Calculated properties

crystal  space group  method  calculated onset above band gap [eV]  onset of direct absorption at 10 per μm [eV]  efficiency of an ideal solar cell 0.5 μm thick by direct absorption [%]
PoS<sub>2</sub>  #12  r2SCAN shifted to the HSE06 gap+SOC  0.12  1.93  29.4